Calculations on SrRhGe2Si in I4mm with r2SCAN yield an average DOS within approximately ±0.2 eV of the Fermi level of 0.344 states/eV per atom, a direction-averaged Drude plasma frequency of 4.495 eV, a bare in-plane plasma frequency ωp,ab of 4.208 eV, a Drude ħω_p (c-axis component) of 5.020 eV, a product of resistivity and electron mean free path, averaged over directions of 17.14 10⁻¹⁶ Ω m² and a basal-plane ρλ of 20.13 10⁻¹⁶ Ω m².
With PBEsol, we obtain for WCo4Rh4 in Cm an average DOS within approximately ±0.2 eV of the Fermi level of 1.346 states/eV per atom, a spin polarisation in the vicinity of the Fermi level of -28.84 % and a largest single-site spin moment (m_max) of 1.365 μ_B.
Calculations on BaLaAl2O6 in #225 with LDA (VWN) yield an average DOS within approximately ±0.2 eV of the Fermi level of 0.784 states/eV per atom.
Calculations on a free-standing 2D crystal of SbVS4 in #12 (2 layers) with rVV10 (remark: doubtful: the cells may differ in a second way, such as a distortion that only some of them made, so their differences needn't come from the stated change) yield an average DOS within approximately ±0.2 eV of the Fermi level of 0.314 states/eV per atom, a spin polarisation in the vicinity of the Fermi level of 38.95 % and a largest single-site spin moment (m_max) of 0.288 μ_B.
With r2SCAN, we obtain for SrMg3Cu2 in #191 (on the lattice of SrMg3Ag2) an average DOS within approximately ±0.2 eV of the Fermi level of 0.498 states/eV per atom, a direction-averaged Drude plasma frequency of 5.744 eV, a bare in-plane plasma frequency ωp,ab of 5.147 eV, a Drude ħω_p (c-axis component) of 6.783 eV, a product of resistivity and electron mean free path, averaged over directions of 12.73 10⁻¹⁶ Ω m² and a basal-plane ρλ of 14.93 10⁻¹⁶ Ω m².
With PBEsol, we obtain for Hf2ZrCuN in #123 (on the lattice of Hf2ZrAgN) an average DOS within approximately ±0.2 eV of the Fermi level of 0.477 states/eV per atom, a direction-averaged Drude plasma frequency of 4.090 eV, a bare in-plane plasma frequency ωp,ab of 3.990 eV, a Drude ħω_p (c-axis component) of 4.283 eV, a product of resistivity and electron mean free path, averaged over directions of 14.48 10⁻¹⁶ Ω m² and a basal-plane ρλ of 15.02 10⁻¹⁶ Ω m².
Calculations on the (110) PtZnIn surface in #216 (10.9 Å film) with r²SCAN+SOC (remark: doubtful: the k-mesh, or the interpolation on it, may be too coarse) yield an average DOS within approximately ±0.2 eV of the Fermi level of 0.437 states/eV per atom.
With rev-vdW-DF2, we obtain for BaLaCu4 in #191 (remark: doubtful) an average DOS within approximately ±0.2 eV of the Fermi level of 0.565 states/eV per atom.
With MS-B86bl, we obtain for Ti3SiO in #221 an average DOS within approximately ±0.2 eV of the Fermi level of 1.367 states/eV per atom.
Calculations on LaY2Co4In2 in #12 with r2SCAN (remark: doubtful: the average over energy may be far from the value at the Fermi level itself, and can even change the other way) yield an average DOS within approximately ±0.2 eV of the Fermi level of 0.721 states/eV per atom.
With r2SCAN, we obtain for the (110) Ca2AuGa surface in #123 (7.6 Å film) an average DOS within approximately ±0.2 eV of the Fermi level of 0.725 states/eV per atom.
With r2SCAN, we obtain for BaCu2Ga5 in #71 an average DOS within approximately ±0.2 eV of the Fermi level of 0.310 states/eV per atom.